{"compound": "ZrTcP", "space_group": "P-62m", "method": "r²SCAN", "density [g/cm³]": 7.89, "energy above competing phases [meV/atom]": -124, "cohesive energy [eV/atom]": 6.27, "states at Fermi level [per eV per atom]": 0.51}
{"compound": "Li4I3Br", "space_group": "Pm-3m", "method": "PBEsol", "mean electronic relative permittivity": 4.139, "long-wavelength refractive index (mean over directions)": 2.035, "birefringence (extraordinary less ordinary index)": 0.000}
{"compound": "Ca2CoO2Br2", "space_group": "I4/mmm", "method": "r²SCAN+U+rVV10", "formation energy [eV/atom]": -2.27}
{"compound": "SnP2Se2S4", "space_group": "P1", "method": "rev-vdW-DF2", "formation energy [eV/atom]": -0.24}
{"compound": "ZnCo(SeO3)2", "space_group": "P21/c", "method": "r²SCAN+U", "formation energy [eV/atom]": -1.17}
{"compound": "AgGeCl3", "space_group": "R-3", "method": "PBE", "net magnetic moment [μB/atom]": 0.00}
{"compound": "Tm2CuO4", "space_group": "I4/mmm", "method": "r²SCAN", "density [g/cm³]": 9.41, "energy above competing phases [meV/atom]": 54}
{"compound": "CdSbAsO6", "space_group": "P312", "method": "r²SCAN", "density-of-states mass of the electrons [mₑ]": 0.27, "electron mass in the lightest direction [mₑ]": 0.26, "electron mass in the heaviest direction [mₑ]": 0.32, "electrons' distance to the next band at their edge [eV]": 3.64, "density-of-states mass of the holes [mₑ]": 8.57, "hole mass in the lightest direction [mₑ]": 2.43}